Computed values

amorphous Si80B20 oxynitride with 72% N by r²SCAN+rVV10 (remark: a learned potential made the glass) → mass density 2.783 g cm⁻³, tensile modulus 192.481 GPa, avg. CN of cations 3.807, average bond length 1.671 Å, energy of formation -1.474 eV per atom